Simulation summary

## C₂H₁₈F₆N₈O₂Si in #2
r2SCAN+rVV10 shifted to the HSE06 gap results
refractive index at long wavelengths: 1.50
electronic permittivity: 2.26
refractive index at 589 nm: 1.51
birefringence at long wavelengths: 0.119
birefringence at 589 nm: 0.126
Abbe number: 66